DFT results

compound, symmetry, theory, result
Cs₂NiBrCl₆, I4/mmm, r²SCAN+U+rVV10, Bader volume averaged over Cs sites 38.8 Å³; Bader volume averaged over Ni sites 9.8 Å³; Bader volume averaged over Br sites 25.9 Å³; Bader volume averaged over Cl sites 29.8 Å³
BaAsSe₂, C2, r²SCAN+rVV10, Bader volume averaged over Ba sites 28.7 Å³; Bader volume averaged over As sites 26.1 Å³; Bader volume averaged over Se sites 34.4 Å³
ZrCu₂Zn, P6₃/mmc, r2SCAN meta-GGA, Bader volume averaged over Zr sites 14.5 Å³; Bader volume averaged over Cu sites 15.3 Å³; Bader volume averaged over Zn sites 15.1 Å³
Ba3YB9O18, P63/m, r2SCAN meta-GGA, Bader volume averaged over Ba sites 24.8 Å³; Bader volume averaged over Y sites 12.4 Å³; Bader volume averaged over B sites 1.5 Å³; Bader volume averaged over O sites 15.5 Å³
ZnC8O4F4·4H2O, P-1, r²SCAN+rVV10, Bader volume averaged over Zn sites 8.8 Å³; Bader volume averaged over H sites 1.7 Å³; Bader volume averaged over C sites 7.6 Å³; Bader volume averaged over O sites 15.7 Å³; Bader volume averaged over F sites 13.7 Å³
C₁₀H₁₈O₆, P2₁/c, r²SCAN+rVV10, Bader volume averaged over C sites 6.6 Å³; Bader volume averaged over H sites 4.8 Å³; Bader volume averaged over O sites 15.6 Å³
La₃Ge₂Si₄, C2/m, r2SCAN meta-GGA, Bader volume averaged over La sites 22.9 Å³; Bader volume averaged over Ge sites 23.6 Å³; Bader volume averaged over Si sites 21.9 Å³
Y6MgZn5, Immm, r2SCAN meta-GGA, Bader volume averaged over Y sites 18.4 Å³; Bader volume averaged over Mg sites 17.6 Å³; Bader volume averaged over Zn sites 30.4 Å³
CaIrInSn, Cmc2₁, r2SCAN meta-GGA, Bader volume averaged over Ca sites 14.0 Å³; Bader volume averaged over Ir sites 27.1 Å³; Bader volume averaged over In sites 23.1 Å³; Bader volume averaged over Sn sites 25.0 Å³
Ba₂CeTiO₆, C2/m, r2SCAN meta-GGA, Bader volume averaged over Ba sites 22.7 Å³; Bader volume averaged over Ce sites 14.8 Å³; Bader volume averaged over Ti sites 6.9 Å³; Bader volume averaged over O sites 13.6 Å³
Cu₂Ga, P6̄2m, r2SCAN meta-GGA, Bader volume averaged over Cu sites 12.2 Å³; Bader volume averaged over Ga sites 13.2 Å³
Cs₂NbBr₅Cl, I4mm, r²SCAN+rVV10, Bader volume averaged over Cs sites 36.6 Å³; Bader volume averaged over Nb sites 13.1 Å³; Bader volume averaged over Br sites 36.5 Å³; Bader volume averaged over Cl sites 32.0 Å³
CaIr₃Ga₂, P6/mmm, r2SCAN meta-GGA, Bader volume averaged over Ca sites 13.4 Å³; Bader volume averaged over Ir sites 21.9 Å³; Bader volume averaged over Ga sites 12.1 Å³
Na2AuAs, Cmcm, r2SCAN meta-GGA, Bader volume averaged over Na sites 10.1 Å³; Bader volume averaged over Au sites 31.6 Å³; Bader volume averaged over As sites 37.8 Å³
Mg₄Ir₂InGe, P6̄m2, r2SCAN meta-GGA, Bader volume averaged over Mg sites 6.5 Å³; Bader volume averaged over Ir sites 37.6 Å³; Bader volume averaged over In sites 22.6 Å³; Bader volume averaged over Ge sites 22.5 Å³
K₂AcIO₆, Fm3̄m, r2SCAN meta-GGA, Bader volume averaged over K sites 19.0 Å³; Bader volume averaged over Ac sites 21.2 Å³; Bader volume averaged over I sites 8.3 Å³; Bader volume averaged over O sites 15.6 Å³
SrAcCrO₄, I4mm, r²SCAN+U, Bader volume averaged over Sr sites 16.1 Å³; Bader volume averaged over Cr sites 7.4 Å³; Bader volume averaged over Ac sites 20.7 Å³; Bader volume averaged over O sites 13.2 Å³
TlBa₂AcO₅, Cmc2₁, r2SCAN meta-GGA, Bader volume averaged over Tl sites 21.2 Å³; Bader volume averaged over Ba sites 24.9 Å³; Bader volume averaged over Ac sites 22.5 Å³; Bader volume averaged over O sites 16.8 Å³
La₈Sn₅Bi, I4̄, r2SCAN meta-GGA, Bader volume averaged over La sites 26.5 Å³; Bader volume averaged over Sn sites 44.1 Å³; Bader volume averaged over Bi sites 45.2 Å³
CaC2O4, C2/m, r2SCAN meta-GGA, Bader volume averaged over Ca sites 12.1 Å³; Bader volume averaged over C sites 5.3 Å³; Bader volume averaged over O sites 16.9 Å³
Sr₂InGa₂, P4/mbm, r2SCAN meta-GGA, Bader volume averaged over Sr sites 21.4 Å³; Bader volume averaged over In sites 37.6 Å³; Bader volume averaged over Ga sites 30.5 Å³
Rb₄Mn₃SnCl₁₂, Im3̄m, r²SCAN+U+rVV10, Bader volume averaged over Rb sites 29.3 Å³; Bader volume averaged over Mn sites 11.2 Å³; Bader volume averaged over Sn sites 19.5 Å³; Bader volume averaged over Cl sites 31.4 Å³
La₈Au₂Al, Imm2, r2SCAN meta-GGA, Bader volume averaged over La sites 29.8 Å³; Bader volume averaged over Au sites 36.1 Å³; Bader volume averaged over Al sites 36.9 Å³
LiSc₂TaN₄, Fmm2, r2SCAN meta-GGA, Bader volume averaged over Li sites 3.0 Å³; Bader volume averaged over Sc sites 8.5 Å³; Bader volume averaged over Ta sites 10.1 Å³; Bader volume averaged over N sites 14.1 Å³
RbPaAt₆, C2/m, r²SCAN+rVV10, Bader volume averaged over Rb sites 33.6 Å³; Bader volume averaged over Pa sites 22.0 Å³; Bader volume averaged over At sites 57.8 Å³
Ba₃BiN₂, Cmcm, r²SCAN+rVV10, Bader volume averaged over Ba sites 30.1 Å³; Bader volume averaged over Bi sites 64.9 Å³; Bader volume averaged over N sites 13.9 Å³
MnCoSn, Pmmn, r2SCAN meta-GGA, Bader volume averaged over Mn sites 12.3 Å³; Bader volume averaged over Co sites 14.1 Å³; Bader volume averaged over Sn sites 20.1 Å³
Sc₂PdGa, Fm3̄m, r2SCAN meta-GGA, Bader volume averaged over Sc sites 11.4 Å³; Bader volume averaged over Pd sites 26.4 Å³; Bader volume averaged over Ga sites 24.4 Å³
C₁₄H₁₁Cl₃N₄O₂, P1̄, r²SCAN+rVV10, Bader volume averaged over C sites 8.5 Å³; Bader volume averaged over H sites 6.0 Å³; Bader volume averaged over O sites 17.4 Å³; Bader volume averaged over N sites 12.5 Å³; Bader volume averaged over Cl sites 29.1 Å³
Pd₉Ag₂Au, P4/mmm, r2SCAN meta-GGA, Bader volume averaged over Pd sites 15.4 Å³; Bader volume averaged over Ag sites 14.8 Å³; Bader volume averaged over Au sites 17.1 Å³
Ta5Mo2, P-1, r2SCAN meta-GGA, Bader volume averaged over Ta sites 17.1 Å³; Bader volume averaged over Mo sites 17.8 Å³
Cs2Tl12O7, P-3, r²SCAN+rVV10, Bader volume averaged over Cs sites 33.2 Å³; Bader volume averaged over Tl sites 29.7 Å³; Bader volume averaged over O sites 13.5 Å³